DFT results

Compound, Space group, System, Method, Electronic heat capacity coefficient γ [mJ/(mol K²)]
Ti3PtAu2, P4/mmm, on the lattice of Sc3PtAu2, PBEsol+DMFT, 41.082
TiVS2Se2, P-6m2, -, PBEsol+DMFT, 19.422
BaIr2Ni, R-3m, -, PBEsol+DMFT, 0.892
TiTaNb2Ge2, P4mm, -, PBEsol+DMFT, 8.880
Pt4NiAg, P4/mmm, "(110) surface, 5.8 Å film", PBEsol+DMFT, 27.258
MoGeO2, R-3m, "(11-20) surface, 5.6 Å film", PBEsol+DMFT, 3.032
Ti4In, -, "(010) film, about 8 Å thick ({001} on the underlying tetragonal axes)", PBEsol+DMFT, 34.595
Hf2MnIn, P4/mmm, -, PBEsol+DMFT, 4.764
pyrochlore Y2Mo2O7, -, "+1.6% uniaxial strain along [001], other dimensions held", PBEsol+DMFT, 87.81
Hf3VC4, I4/mmm, -, PBEsol+DMFT, 7.744
Ru2Co5, -, "(0001)-cut slab, about 14 Å thick ({111} on the underlying cubic axes)", PBEsol+DMFT, 72.66
Ni5Al, P-62m, -, PBEsol+DMFT, 39.846